Calculated properties

compound  space group  theory  result
chalcopyrite TlCuSe2  -  r2SCAN meta-GGA  nearest-neighbour Cu–Se distance 2.41 Å; nearest-neighbour Tl–Se distance 2.72 Å
YFe2CAs  Cmcm  r2SCAN meta-GGA  largest atomic magnetic moment 2.18 μ_B; saturation magnetic polarisation J_s 0.00 T; magnitude of the spin polarisation P at the Fermi energy 0.00 %; E(lowest non-FM order) − E(FM) -312 meV per magnetic atom